Compound	Symmetry	Case	Method	Remark	Result
CoY2C	Immm	-	r2SCAN+rVV10	-	product of resistivity and electron mean free path along the least favourable axis 102 ×10⁻¹⁶ Ω m²
Nb2Pb3O8	R-3m	-	r²SCAN	without LO-TO splitting	highest phonon wavenumber at q = 0 (without LO–TO splitting) 869 1/cm
In2Zr3N	P4132	(111) slab	r²SCAN	-	surface formation energy 1.41 J/m2
C6H9NO5S	P21	-	r2SCAN+rVV10 shifted to the HSE06 gap	-	principal refractive index at 589 nm (axis close to the bc-plane normal) 1.59; refractive index along the b axis at 589 nm 1.73; n at 589 nm along the indicatrix axis 3° from the crystallographic c axis 1.83
coesite (SiO2)	-	P dopant on a Si site, 8f site at (0.22, 0.41, 0.46), most favorable growth conditions for the defect	r2SCAN with HSE06 band edges	-	E_form at the VBM (q = +1) -3.43 eV; E_form at the VBM (q = 0) 2.87 eV; E_form at the VBM (q = -1) 8.52 eV
VK2SbSe2S3	Pnma	-	an optimally tuned hybrid with spin-orbit coupling	-	theoretical bandgap energy 2.93 eV
B2NP	P-4m2	-	LDA (VWN)	-	direction-averaged hole mass mh (harmonic mean) 0.275 m_e
Bi2CdEuRb2	P-4m2	-	HSE06	-	theoretical bandgap energy 0.72 eV
PtBa5Se4	I4/mmm	-	r2SCAN+rVV10	-	lattice vibrational free energy at 50 K 16 meV atom⁻¹; lattice vibrational free energy at 100 K 8 meV atom⁻¹; lattice vibrational free energy at 200 K -24 meV atom⁻¹; lattice vibrational free energy at 298 K -67 meV atom⁻¹; lattice vibrational free energy at 600 K -244 meV atom⁻¹; lattice vibrational free energy at 1000 K -540 meV atom⁻¹
PuAgNaCl5	C2/c	-	r2SCAN+rVV10	-	E_above_hull 94 meV atom⁻¹; E_coh 3.69 eV/atom; D_calc 4.15 g cm⁻³; spin-orbit-corrected formation energy per atom -1.853 eV/atom
AlZn2Nb2	Cmmm	-	r²SCAN	elastically unstable	D_calc 7.21 g cm⁻³
Sn2Au	I4/mcm	-	r²SCAN	-	shortest Au–Sn distance 2.97 angstrom